DFT results

r²SCAN gives Ag1 Al1 Ga1 (space group P3m1) an E_above_hull of 35 meV per atom, a cohesive energy per atom of 3.09 eV atom⁻¹, a DOS at E$_F$ of 0.25 per eV per atom, an unrenormalised electronic heat capacity coefficient of 1.74 mJ/(mol K²) and a density of 6.79 g/cm^3.
r²SCAN gives Ni2 Si4 Y3 (space group C2/m) an E_above_hull of 6 meV per atom, a cohesive energy per atom of 5.37 eV atom⁻¹, a DOS at E$_F$ of 0.43 per eV per atom, an unrenormalised electronic heat capacity coefficient of 9.18 mJ/(mol K²) and a density of 4.98 g/cm^3.
PBEsol+DMFT gives Al4 Ru1 Ti1 (space group Cmmm) an electronic heat capacity coefficient of 6.282 mJ/(mol K²).
PBEsol+DMFT predicts that Ba1 Co1 Fe1 P2 (space group F222) has an electronic heat capacity coefficient of 6.010 mJ/(mol K²).
PBEsol predicts that HfAlC2 (space group P4/mmm) has an absolute entropy at 298.15 K of 81.16 J/(mol K).
r²SCAN gives Al8 Au4 Si1 Sr1 (space group P4mm) an E_above_hull of 13 meV per atom, a cohesive energy per atom of 4.02 eV atom⁻¹, a DOS at E$_F$ of 0.27 per eV per atom, an unrenormalised electronic heat capacity coefficient of 8.8 mJ/(mol K²), a density of 7.04 g/cm^3 and a ΔE$_f$ with SOC of -0.563 eV atom⁻¹.
r²SCAN+rVV10 predicts that La1 Mg8 Sb6 (space group R-3) has an E_above_hull of 21 meV per atom, a cohesive energy per atom of 2.96 eV atom⁻¹, a DOS at E$_F$ of 0.18 per eV per atom, an unrenormalised electronic heat capacity coefficient of 6.6 mJ/(mol K²), a density of 4.32 g/cm^3 and a ΔE$_f$ with SOC of -0.592 eV atom⁻¹.
r²SCAN gives C2 Hf6 N3 (space group P-31m) an E_above_hull of 114 meV per atom, a cohesive energy per atom of 7.56 eV atom⁻¹, a DOS at E$_F$ of 0.25 per eV per atom, an unrenormalised electronic heat capacity coefficient of 6.5 mJ/(mol K²), a density of 13.21 g/cm^3 and a ΔE$_f$ with SOC of -1.397 eV atom⁻¹.
PBEsol+DMFT gives Se2 Te4 V3 (space group P3m1) (with the lattice vectors of Mo$_3$Se$_2$Te$_4$) an electronic heat capacity coefficient of 56.340 mJ/(mol K²).
r²SCAN+rVV10 predicts that Au1 Ce1 Na1 Se3 (space group P2$_1$/m) has an E_above_hull of 69 meV per atom, a cohesive energy per atom of 4.16 eV atom⁻¹, a DOS at E$_F$ of 0.48 per eV per atom, an unrenormalised electronic heat capacity coefficient of 6.78 mJ/(mol K²), a density of 6.47 g/cm^3 and a ΔE$_f$ with SOC of -1.261 eV atom⁻¹.
r²SCAN gives Cu2 Ga2 Mn4 N1 (space group P4/mmm) an E_above_hull of 38 meV per atom, a cohesive energy per atom of 3.73 eV atom⁻¹, a DOS at E$_F$ of 0.37 per eV per atom, an unrenormalised electronic heat capacity coefficient of 7.74 mJ/(mol K²) and a density of 7.22 g/cm^3.
r²SCAN gives L12 PtCu$_3$ a phonon entropy S$_{ph}$(50 K) of 12.8 J/(mol K), a phonon entropy S$_{ph}$(100 K) of 46.0 J/(mol K), a phonon entropy S$_{ph}$(200 K) of 100.8 J/(mol K), a phonon entropy S$_{ph}$(298 K) of 137.6 J/(mol K), a phonon entropy S$_{ph}$(600 K) of 205.6 J/(mol K) and a phonon entropy S$_{ph}$(1000 K) of 256.0 J/(mol K).
r²SCAN gives Hg5 Mn2 (space group P4/mbm) a cohesive energy per atom of 1.23 eV atom⁻¹, a DOS at E$_F$ of 0.37 per eV per atom, an unrenormalised electronic heat capacity coefficient of 6.09 mJ/(mol K²), a density of 12.61 g/cm^3 and a ΔE$_f$ with SOC of -0.019 eV atom⁻¹. As measured, it has a density of 13 g/cm³ (Hg5 Mn2 type, X-ray density from lattice parameters) and a formation enthalpy of -32.2 kJ/mol.
r²SCAN gives Fe6 Sc1 Sn6 (space group P6/mmm) a phonon entropy S$_{ph}$(50 K) of 39 J/(mol K), a phonon entropy S$_{ph}$(100 K) of 143 J/(mol K), a phonon entropy S$_{ph}$(200 K) of 321 J/(mol K), a phonon entropy S$_{ph}$(298 K) of 439 J/(mol K), a phonon entropy S$_{ph}$(600 K) of 660 J/(mol K) and a phonon entropy S$_{ph}$(1000 K) of 824 J/(mol K).
PBEsol+DMFT predicts that CrRh3 (space group Pm-3m) (+2% biaxial strain in the (001) plane, other dimensions held) has an electronic heat capacity coefficient of 35.956 mJ/(mol K²).
PBEsol+DMFT predicts that Ge1 Ti1 Zr1 (space group I4/mmm) has an electronic heat capacity coefficient of 9.426 mJ/(mol K²).
r²SCAN gives La2 Mg1 Pd4 Si3 (space group P-4m2) an E_above_hull of 32 meV per atom, a cohesive energy per atom of 4.89 eV atom⁻¹, a DOS at E$_F$ of 0.42 per eV per atom, an unrenormalised electronic heat capacity coefficient of 10.0 mJ/(mol K²) and a density of 7.13 g/cm^3.
r²SCAN predicts that rhodium diarsenide (RhAs2) (space group Pnnm) has an E_above_hull of 44 meV per atom, a cohesive energy per atom of 4.25 eV atom⁻¹, a DOS at E$_F$ of 0.29 per eV per atom, an unrenormalised electronic heat capacity coefficient of 2.04 mJ/(mol K²) and a density of 7.96 g/cm^3. Measurements on RhAs2 (CoSb2 type, P21/c) find a density of 8.09 g/cm³ (pycnometry).
r²SCAN gives Ga9 Ir3 Y2 (space group Cmcm) an E_above_hull of 0.0 meV per atom, a cohesive energy per atom of 4.68 eV atom⁻¹, a DOS at E$_F$ of 0.25 per eV per atom, an unrenormalised electronic heat capacity coefficient of 8.4 mJ/(mol K²), a density of 9.93 g/cm^3 and a ΔE$_f$ with SOC of -0.732 eV atom⁻¹.
r²SCAN gives Pd1 Rh7 (space group Fm-3m) an E_above_hull of 55 meV per atom, a cohesive energy per atom of 5.22 eV atom⁻¹, a DOS at E$_F$ of 1.48 per eV per atom, an unrenormalised electronic heat capacity coefficient of 28.00 mJ/(mol K²) and a density of 12.38 g/cm^3.
r²SCAN gives Mn1 Ru3 Ta4 (space group Pmmm) an E_above_hull of 77 meV per atom, a cohesive energy per atom of 7.03 eV atom⁻¹, a DOS at E$_F$ of 0.83 per eV per atom, an unrenormalised electronic heat capacity coefficient of 15.68 mJ/(mol K²), a density of 14.57 g/cm^3 and a ΔE$_f$ with SOC of -0.301 eV atom⁻¹.
r²SCAN gives As2 Ca1 Zr1 (space group R-3m) an E_above_hull of 0.0 meV per atom, a cohesive energy per atom of 4.79 eV atom⁻¹, a DOS at E$_F$ of 0.12 per eV per atom, an unrenormalised electronic heat capacity coefficient of 1.12 mJ/(mol K²) and a density of 5.05 g/cm^3.
r²SCAN predicts that MoPt6Al (space group P4/mmm) has an E_above_hull of 56 meV per atom, a cohesive energy per atom of 5.88 eV atom⁻¹, a DOS at E$_F$ of 0.52 per eV per atom, an unrenormalised electronic heat capacity coefficient of 9.84 mJ/(mol K²), a density of 17.83 g/cm^3 and a ΔE$_f$ with SOC of -0.452 eV atom⁻¹.
PBEsol+DMFT gives Pt1 S6 V2 (space group C2/m) (uniaxially strained by +2% along [010]) an electronic heat capacity coefficient of 5.049 mJ/(mol K²).
r²SCAN gives Ag1 Pd1 Zn4 (space group Cmmm) an E_above_hull of 49 meV per atom, a cohesive energy per atom of 2.36 eV atom⁻¹, a DOS at E$_F$ of 0.23 per eV per atom, an unrenormalised electronic heat capacity coefficient of 3.24 mJ/(mol K²) and a density of 9.13 g/cm^3.
r²SCAN predicts that Bi1 Mg1 O5 V1 (space group P2$_1$/c) has a phonon entropy S$_{ph}$(50 K) of 13.6 J/(mol K), a phonon entropy S$_{ph}$(100 K) of 44.8 J/(mol K), a phonon entropy S$_{ph}$(200 K) of 109.6 J/(mol K), a phonon entropy S$_{ph}$(298 K) of 164.8 J/(mol K), a phonon entropy S$_{ph}$(600 K) of 282.4 J/(mol K) and a phonon entropy S$_{ph}$(1000 K) of 379.2 J/(mol K).
r²SCAN gives As2 Mn1 Rh1 (space group Pmn2$_1$) an E_above_hull of 56 meV per atom, a cohesive energy per atom of 4.06 eV atom⁻¹, a DOS at E$_F$ of 0.38 per eV per atom, an unrenormalised electronic heat capacity coefficient of 3.64 mJ/(mol K²) and a density of 7.87 g/cm^3.
r²SCAN gives Eu1 Mg1 Rh1 (space group P-62m) an E_above_hull of 13 meV per atom, a cohesive energy per atom of 3.55 eV atom⁻¹, a DOS at E$_F$ of 1.09 per eV per atom, an unrenormalised electronic heat capacity coefficient of 7.71 mJ/(mol K²) and a density of 7.11 g/cm^3.
r²SCAN, harmonic gives xenotime-type scandium arsenate (ScAsO4) a first phonon band gap edge ratio from r2SCAN (upper/lower, 1 when there is no gap) of 1.45, a zero-point energy (r2SCAN) of 76.9 meV per atom and a phonon entropy at 298 K calculated with r2SCAN of 103.2 J/(mol K).
r²SCAN gives N1 Np1 Os1 P1 (space group P4/nmm) an E_above_hull of 0.0 meV per atom, a cohesive energy per atom of 6.26 eV atom⁻¹, a DOS at E$_F$ of 0.56 per eV per atom, an unrenormalised electronic heat capacity coefficient of 5.24 mJ/(mol K²), a density of 12.39 g/cm^3 and a ΔE$_f$ with SOC of -1.085 eV atom⁻¹.
r²SCAN gives Nd1 Sm2 Tb5 (space group Pbam) a DOS at E$_F$ of 1.27 per eV per atom, an unrenormalised electronic heat capacity coefficient of 23.92 mJ/(mol K²) and a density of 7.84 g/cm^3.
r²SCAN gives Ni2PdPt5 (space group P1) an E_above_hull of 89 meV per atom, a cohesive energy per atom of 5.25 eV atom⁻¹, a DOS at E$_F$ of 1.01 per eV per atom, an unrenormalised electronic heat capacity coefficient of 19.12 mJ/(mol K²), a density of 17.25 g/cm^3 and a ΔE$_f$ with SOC of -0.016 eV atom⁻¹.